rhombohedral Zr2VCo3 (R-3m) was studied in r²SCAN, where its density equals 7.96 g/cm3, its ΔE vs. competing phases equals 51 meV atom⁻¹, its E_coh per atom equals 5.25 eV/atom and its DOS at the Fermi level equals 0.87 per eV per atom.